DFT results

1. Li₂CdMnF₆ (lithium cadmium manganese fluoride) (R3): r²SCAN+U hole mass (in the ab plane) 32 m_e, hole mass (along c) 11 m_e
2. K₄PbF₆ (potassium lead fluoride) (R-3c): r2SCAN hole mass (in the ab plane) 7.5 m_e, hole mass (along c) 7.9 m_e
3. BiIn2Te4 (I4/m): r²SCAN+rVV10 hole mass (in the ab plane) 0.44 m_e, hole mass (along c) 3.1 m_e
4. TlCd₂InCl₈ (thallium cadmium indium chloride) (C2/m): r²SCAN+rVV10 hole mass (at 5° from a) 0.44 m_e, hole mass (at 5° from the normal to the ab plane) 5.5 m_e, hole mass (along b) 33 m_e
5. MgK₂P₂S₆ (P2₁/c): r²SCAN+rVV10 hole mass (at 5° from the normal to the bc plane) 1.2 m_e, hole mass (along b) 1.4 m_e, hole mass (at 5° from c) 17 m_e
6. GeN₄H₁₀F₆ (P2₁/c): r²SCAN+rVV10 hole mass (along b) 2.8 m_e, hole mass (at 5° from a) 18 m_e
7. Y₂Rb₂SeS₃ (P3m1): r²SCAN+rVV10 hole mass (in the ab plane) 0.65 m_e
8. Rb₃TeO₃F₃ (R3): r2SCAN hole mass (in the ab plane) 31 m_e
9. Ca3SiP4 (Pnma): r2SCAN hole mass (along b) 0.23 m_e, hole mass (along c) 0.99 m_e, hole mass (along a) 5.6 m_e
10. C₂₂H₁₈Cu₄I₄N₄S₂ (P-1): r²SCAN+rVV10 hole mass (along a) 1.5 m_e, hole mass (at 3° from b) 34 m_e
11. Rb₄Tb₃NpS₈ (rubidium terbium neptunium sulfide) (R-3m): r²SCAN+rVV10 hole mass (in the ab plane) 1.4 m_e, hole mass (along c) 26 m_e
12. MgAs₄ (magnesium arsenide) (P4₁2₁2): r2SCAN hole mass (in the ab plane) 1.1 m_e, hole mass (along c) 1.2 m_e
13. SrCaBr₄ (strontium calcium bromide) (P2/m): r²SCAN+rVV10 hole mass (normal to the bc plane) 0.64 m_e, hole mass (along b) 2.0 m_e, hole mass (along c) 2.1 m_e
14. Li₄InTaO₆ (lithium indium tantalum oxide) (C2): r2SCAN hole mass (at 14° from the normal to the ab plane) 1.9 m_e, hole mass (along b) 2.5 m_e, hole mass (at 14° from a) 3.2 m_e
15. Na2YbWO4(PO4) (Ibca): r2SCAN hole mass (along a) 20 m_e, hole mass (along b) 32 m_e
16. KSnVTe4 (Pm): r²SCAN+rVV10 hole mass (along b) 0.37 m_e, hole mass (at 11° from [10−1]) 7.5 m_e, hole mass (along [101]) 15 m_e
17. NaTmMo₂O₈ (sodium thulium molybdenum oxide) (I-4): r2SCAN hole mass (in the ab plane) 2.4 m_e, hole mass (along c) 12 m_e
18. Rb2KMg2H7 (I4/mmm): r2SCAN hole mass (in the ab plane) 0.88 m_e
19. Tl-1212 Cu₂YBa₂TlO₇: r2SCAN hole mass (in the ab plane) 0.37 m_e
20. Lu2SnAt2 (R-3m): r²SCAN+rVV10 hole mass (in the ab plane) 0.42 m_e, hole mass (along c) 5.9 m_e
21. Tl₃Bi₂CrSe₆ (thallium bismuth chromium selenide) (C2/m): r²SCAN+rVV10 hole mass (at 7° from [10−1]) 0.50 m_e, hole mass (at 14° from [101]) 0.59 m_e, hole mass (along b) 0.68 m_e
22. Ca₂MoN₃ (calcium molybdenum nitride) (P-1): r2SCAN hole mass (at 11° from the normal to the bc plane) 1.1 m_e, hole mass (at 17° from b) 2.4 m_e, hole mass (at 18° from [01−1]) 8.1 m_e
23. ThTl₂I₂Br₄ (C2/m): r²SCAN+rVV10 hole mass (at 23° from the normal to the bc plane) 1.5 m_e, hole mass (at 13° from [10−1]) 2.1 m_e, hole mass (along b) 5.5 m_e
24. TeO₃ (P6₃22): r2SCAN hole mass (in the ab plane) 3.9 m_e, hole mass (along c) 3.8 m_e